DFT results

the RPA on the spins' coupling (on r²SCAN+U's orbitals) run on orthorhombic VO (space group Pmmn, #59) finished: lead of parallel spins by the RPA = -404 meV per magnetic atom